DFT (r2SCAN) run on HgAuCs (P213) finished: total spin moment = 0.00 μB per formula unit